Computed values

[r²SCAN+U shifted to the HSE06 gap] RaCe2VO5 (Immm): computed onset above band gap = 0.04 eV, onset of direct absorption at 10 per μm = 2.17 eV, direct absorption at 589 nm = 9.1 per μm, efficiency of an ideal solar cell 0.5 μm thick by direct absorption = 31.3 %
[r²SCAN+rVV10] Ag2 As2 Ba1 Ca1 (No. 164): bulk over shear modulus = 1.66, longitudinal sound speed = 4.14 km/s, transverse sound speed = 2.39 km/s, mean sound speed = 2.66 km/s, Debye temperature = 273 K, minimum lattice thermal conductivity = 0.59 W/(m K)
[LAK] Cu3 Na3 P2 Se8 (No. 1) (remark: doubtful: it includes the strain energy of another functional's geometry): formation energy = -0.54 eV per atom
[r2SCAN meta-GGA] Ca3ScRh8 (R3m): unscreened plasma energy of free electrons = 4.43 eV, least unscreened plasma energy over polarisations = 4.25 eV, lowest plasmon = 9.92 eV, plasmonic quality −ε1/ε2 at 633 nm = 0.83, sunlight absorbed by an opaque piece = 30 %, daylight through a 10 nm film = 21 %
[r2SCAN meta-GGA] BaAl2TeO6 (C2/c): nearest neighbours (Al–O) = 1.74 Å, nearest neighbours (Te–O) = 1.90 Å, nearest neighbours (Ba–O) = 2.60 Å
[r²SCAN+rVV10] salesite (copper(II) hydroxide iodate): vibrational free energy (50 K) = 100 meV/atom, vibrational free energy (100 K) = 98 meV/atom, vibrational free energy (200 K) = 88 meV/atom, vibrational free energy (298 K) = 71 meV/atom, vibrational free energy (600 K) = -12 meV/atom, vibrational free energy (1000 K) = -174 meV/atom
[r2SCAN meta-GGA] Ga2Si2O7 (P21/c), at 600 K: lattice thermal conductivity = 5.0 W/(m K), isotopically pure lattice thermal conductivity = 5.0 W/(m K), lattice thermal conductivity in 100 nm grains = 3.6 W/(m K), lattice thermal diffusivity = 1.5 mm²/s, isochoric heat capacity = 3.29 MJ/(m³ K), heat capacity weighted anharmonic linewidth percent of frequency = 3.3
[r2SCAN meta-GGA] Ga5 Ni3 Zr2 (No. 36): shear modulus = 65 GPa, Young's modulus = 168 GPa
[HSE06 hybrid DFT] Cu1 F8 Na5 (No. 65): computed band gap = 3.97 eV
[r²SCAN+rVV10] C1 Ge1 Si1 (No. 164): lattice constant a = 3.046 Å, lattice constant c = 11.03 Å, density = 4.225 g/cm³, mean distance to the nearest neighbour = 1.912 Å, shortest distance from C to its first shell of neighbours = 1.862 Å, longest distance from C to its first shell of neighbours = 2.014 Å
[r2SCAN meta-GGA] BaPtAuZn2 (I4mm): field gradient Vzz (Ba) = 3.03 ×10²¹ V/m², field gradient's asymmetry (Ba) = 0.00, quadrupole coupling size (Ba) = 17.3 MHz, highest NQR line (Ba) = 8.65 MHz, field gradient Vzz (Zn) = -4.24 ×10²¹ V/m², field gradient's asymmetry (Zn) = 0.05
[the study of adsorption in HSE06+D4 (starting from r²SCAN's structures)] rhombohedral perovskite lanthanum aluminum oxide (112̄0) surface: adsorption energy of H by HSE06+D4 = 1.026 eV